First-principles data

Formula; Symmetry; Method; Result
monoclinic Cr2 Na3 Se6 Ti1; C2/m; r²SCAN; "site moments (Cr) 2.99 μB; site moments (Ti) 0.85 μB"
tetragonal Ir1 Ni1 Pt6; I4/mmm; r²SCAN; "site moments (Ni) 1.13 μB; site moments (Ir) 0.37 μB"
monoclinic Co2 Ni5 Pt2; C2/m; r²SCAN; "site moments (Co) 2.10 μB; site moments (Pt) 0.33 μB"
monoclinic Mn1 O6 Sb1 Sn1; C2/c; r²SCAN+U; site moments (Mn) 3.48 μB